| Formula | Space group | Method | Atomic volume [Å^3/atom] |
|---|---|---|---|
| Y12Pd2Pb3 | I4/mmm | r2SCAN | 29.1 |
| Ba2CoRuO6 | P63mc | r2SCANh | 13.1 |
| KAs2BrCl6 | Cmcm | r2SCAN+rVV10 | 32.0 |
| CaScGeH | P-6m2 | PBEsol | 18.8 |